Q: What does r²SCAN+rVV10 give for aluminum metaborate (AlB3O6) (Iba2, no. 45)?
A: The enthalpy of formation is -2.59 eV/atom.

Task: estimate the GFN1-xTB (tight binding) result for GeSiC2 (R3m) (+1% biaxial strain in the (0001) plane).
Answer: strain energy 3.035 meV/atom and mean in-plane stress σ∥ (positive = tensile) 3.936 GPa

Task: estimate the r²SCANh result for Ti2ON2 (Ibca, no. 73).
Answer: calculated electronic band gap 1.74 eV

Task: estimate the SevenNet-l3i5 (machine-learned potential) result for NbTi3CN3 (P4mm, no. 99).
Answer: enthalpy of formation -1.38 eV/atom

Task: estimate the r²SCAN result for BaZnO2 (I-42d).
Answer: ion-clamped dielectric constant 4.17, lowest optical phonon frequency at Γ 102 cm-1, highest phonon frequency at Γ with the non-analytical term correction 557 cm-1 and average frequency ω_avg of the polar lattice vibrations 152 cm-1

Q: What does derived from strained cells' stresses (r²SCAN+rVV10) give for PbGeTe2 (R3m, no. 160) (temperature: 600, carriers: holes, doping: 19)?
A: The compressional wave speed cL is 3.0 km/s.

Q: What does r²SCAN+U give for Li7Mn2O9 (Cm)?
A: The maximum local moment m_max is 2.45 Bohr magnetons, the saturation magnetization is 0.24 T, the absolute spin polarisation at the Fermi level is 100 % and the energy advantage of parallel spin alignment over the best alternative arrangement is 42 meV per magnetic atom.

Q: What does DD-r²SCANH give for orthorhombic calcium titanate (Pnma, no. 62)?
A: The DD-r²SCANH Eg(min. direct) − Eg(fundamental) is 0.00 eV.

Task: estimate the VASP (PBE) result for Sn in Si(001) at +3% strain under Cl at Δμ = −0.1 eV.
Answer: surface energy γ 0.425 J/m², clearing chemical potential -0.901 eV, distance to the nearest phase boundary 0.78 eV and ΔE_seg -0.106 eV

Q: What does PET-OMAD-S (machine-learned potential) give for defect chalcopyrite cadmium indium telluride?
A: The bulk modulus B0 is 25 GPa.

Task: estimate the HSE result for LiSr4N2F3 (C2/m).
Answer: calculated smallest direct gap 2.56 eV

Task: estimate the r²SCAN result for Pd4S (P-421c).
Answer: theoretical density 10.20 g/cm^3, energy above the convex hull of competing phases -2 meV/atom, cohesion energy 4.09 eV/atom and Fermi-level density of states 0.49 per eV per atom
In experiments on Pd4S (P-421c), the density is 10.27 g/cm³ (single crystal, 298 K).

Q: What does GGA-PBEsol give for PdTe2 (P-3m1) (+2.4% biaxial strain in the (0001) plane)?
A: The resistivity–mean free path product in the basal plane is 11.84 10⁻¹⁶ Ω m², the (ρλ)_c is 15.21 10⁻¹⁶ Ω m², the strain energy is 10.17 meV/atom and the mean in-plane stress σ∥ (positive = tensile) is 2.802 GPa.

Q: What does SevenNet-l3i5 (machine-learned potential) give for AlMoWCu (F-43m, no. 216)?
A: The softest optical mode frequency at q = 0 (negative if unstable) is 112.6 cm-1.

Task: estimate the PBEsol+D3 result for AlBNAs (R3m, no. 160) ((10-10) in-plane biaxial strain of +1.6%).
Answer: strain energy 6.919 meV/atom and mean in-plane stress σ∥ (positive = tensile) 5.669 GPa

Q: What does HSE give for Rb2SiAs2 (Ibam)?
A: The calculated smallest direct gap is 2.19 eV.